Computed values

1. rhombohedral intermetallic TiTa3Fe8 [R3m]: r²SCAN average volume per atom 13.3 Å³/atom
2. hexagonal intermetallic BaZnGa [P6_3/mmc], (11-20) surface plane, 4.4-Å-thick slab: r²SCAN density of states within about 0.2 eV of the Fermi energy 1.180 states/eV per atom
3. β-Mg2SiO4: r2SCAN, of the electrons alone, at long wavelengths birefringence 0.015, index of refraction 1.695 [lab value: refractive index = 1.702 (beta, mean index of birefringent phase); Mg2SiO4 (forsterite, Pnma): size of the birefringence = 0.035 (at 589 nm, gamma minus alpha)]
4. monoclinic FeOI [P2/c]: rVV10+SOC max. atomic spin moment ms 3.527 μB, maximum magnitude of the site-projected orbital moment 0.055 μB